crystal	space group	functional	result
tetragonal LaGa3Te4	I422	DFT-r2SCAN	volume of the unit cell (16 atoms) 452.6 Å³
CaSi2	P4332	PET-OMAD-S (machine-learned potential)	volume of the unit cell (Z = 4) 252.8 Å³
NbCu2	Fd-3m	PET-OMat-S (machine-learned potential)	volume of the unit cell 333.6 Å³; number of atoms in the cell 24; volume per atom 13.90 Å³
rhombohedral manganese carbodiimide	R-3m	revPBE0	volume of the unit cell (hexagonal axes) 143.3 Å³; number of atoms in the cell 12
rhombohedral Ga5P2AsSb2	R3m	DFT (LDA)	volume of the unit cell (hexagonal axes) 701.0 Å³; number of formula units Z 3; volume per atom 23.37 Å³
Rb2Se2	P-62m	r²SCAN+rVV10	volume of the unit cell 457.6 Å³; number of atoms in the cell 12
trigonal Al2BP2As	P3m1	DFT-r2SCAN	volume of the unit cell 109.9 Å³; number of formula units Z 1
monoclinic Ba2CaPbS4	P2/m	DFT-PBEsol	volume of the unit cell (Z = 1) 222.2 Å³